Crystal	Symmetry	Case	Method	Formation energy at the VBM for charge state 0 [eV]
RhGeTe	Pbca	Se on Te's site, in the growth that favours it most	r²SCAN with HSE06 band edges	0.15